r²SCAN+rVV10 predicts that BaCuAsS4 (I-4) has a heat capacity at constant volume (50 K) of 59.5 J/(mol K), a heat capacity at constant volume (100 K) of 103.6 J/(mol K), a heat capacity at constant volume (200 K) of 144.9 J/(mol K), a heat capacity at constant volume (298 K) of 159.6 J/(mol K), a heat capacity at constant volume (600 K) of 170.8 J/(mol K) and a heat capacity at constant volume (1000 K) of 172.9 J/(mol K).